Computed values

Within DFT (r2SCAN), Ca3AgAu (space group Pm) is found to have an average volume per atom of 30 Å³/atom.
Within DFT (r2SCAN), Hf5Si3 (space group P63/mcm) (at 300 K) is found to have a median phonon MFP for thermal transport of 130 nm, a v_median of heat-carrying phonons of 2.6 km/s and a median lifetime of the phonons responsible for heat conduction of 58 ps.
Within DFT (r2SCAN), Pd2PtAg2Au2 (space group C2/m) (remark: metallic, and in good metals electrons carry most of the heat) is found to have a K/G of 3.55, a speed of longitudinal sound waves of 3.85 km/s, a transverse wave speed c_T of 1.74 km/s, an average sound speed v_avg of 1.96 km/s, a T_Debye of 230 K and a minimum lattice thermal conductivity of 0.63 W/m·K.
Sr3Pr4O9 (space group P-3m1) was studied in DFT (r2SCAN), where its calculated density equals 6.07 g/cc and its signed distance to the hull of all other phases (positive above) equals 19 meV per atom.
C2H3AgN4 (space group C2/c) was studied in r2SCAN+rVV10 and r2SCAN, where its strongest IR peak position equals 1388 1/cm, its integrated molar absorption coefficient of the strongest IR band equals 71.2 km/mol, its sum of IR intensities equals 508 km/mol and its wavenumber of the highest-lying longitudinal polar phonon equals 3126 1/cm.
Within r2SCAN+U shifted to the HSE06 gap, Ba2Ni3F10 (space group C2/m) is found to have a long-wavelength refractive index of 1.57, an ε_inf of 2.47, a real part of the complex refractive index at 589 nm of 1.58, a long-wavelength Δn of 0.007, a double refraction for 589 nm light of 0.007 and a ν_d of 76.
CrMnZn2 (space group Pm) was studied in DFT (r2SCAN), where its average atomic basin volume of chromium from Bader analysis equals 13.3 Å3, its average atomic basin volume of manganese from Bader analysis equals 13.7 Å3 and its average atomic basin volume of zinc from Bader analysis equals 14.7 Å3.
Within DFT (LDA), C8H14O6Se2 (space group P-1) is found to have a calculated direct band gap of 4.343 eV.